Calculated properties

| formula | symmetry | case | functional | remark | result | experimental value |
|---|---|---|---|---|---|---|
| amorphous 52.8ZrO2–22.7Ta2O5–16HfO2–8.6SiO2 (mol%) | - | - | r2SCAN+rVV10 | a learned potential made the glass | average Z*(Hf) 5.16 e; average Z*(O) -2.47 e; average Z*(Si) 3.67 e; average Z*(Ta) 5.85 e; average Z*(Zr) 5.28 e | - |
| RuPSe | P21/c | holes | r2SCAN + SOC | The undoped crystal's own electrons and holes change the coefficient by 10 μV/K or more up to 10¹⁹ per cm³ at 600 K and up to 10²⁰ at 900 K, and the second set's often at heavier doping and lower temperature too. Those values hang on the gap, and on giving electrons and holes the same relaxation time. r2SCAN usually makes a gap too narrow. HSE06 gives these bands a gap of 0.81 eV | peak relaxation-time-normalized power factor at 600 K with S at least 100 μV K⁻¹ in absolute value 14 ×10¹⁰ W/(m K² s) | - |
| NiAs-type NiTe | - | - | DFT-r2SCAN | - | formation energy from the elements -0.15 eV atom⁻¹ | formation enthalpy = -38 kJ/mol (298 K) |
| VCrGdO6 | Cc, No. 9 | - | r2SCAN+U | - | energy above the convex hull 139 meV atom⁻¹; calculated density 5.60 g/cc | - |
| Cs2GeSe2S | C2/m, No. 12 | - | r2SCAN+rVV10 | - | S NQCC (absolute value) 24.7 MHz; S NQR frequency ν_NQR (highest line) 12.9 MHz | - |
| CO2 | R-3m, No. 166 | at 6 GPa | rVV10 | - | lowest optical-branch frequency at the BZ center (negative for an imaginary mode) 243.5 cm-1 | - |
| C14H15AlBCl4NO2 | P-1, No. 2 | - | r2SCAN+rVV10 | - | electron effective mass along the b axis 5.4 mₑ | - |
| Ba2YInSe5 | Cmc21 | - | r2SCAN+rVV10 | - | conduction-band effective mass 0.27 mₑ | - |
| Zn4Au3PdBa2 | P-4m2, No. 115 | - | DFT-r2SCAN | - | D(E_F) 0.47 per eV per atom | - |
| Sr4NaB3N6 | Im-3m, No. 229 | - | DFT-r2SCAN | - | V_zz(Na) 0.00 ×10²¹ V/m²; V_zz(Sr) -6.86 ×10²¹ V/m²; (V_xx − V_yy)/V_zz at the Sr site 0.00; Sr NQCC (absolute value) 50.6 MHz; Sr NQR frequency ν_NQR (highest line) 8.43 MHz; V_zz(B) -3.57 ×10²¹ V/m² | - |
| ZnN4H8Cl2 | C2/m, No. 12 | - | PBEsol+D3 | doubtful: it includes the strain energy of another functional's geometry | formation energy from the elements -0.63 eV atom⁻¹ | - |
| Hf2N2Se | P63/mmc, No. 194 | C-on-N substitution | r2SCAN with HSE06 band edges | - | number of unpaired electrons in the 0 charge state 1; number of unpaired electrons in the -1 charge state 0.00 | - |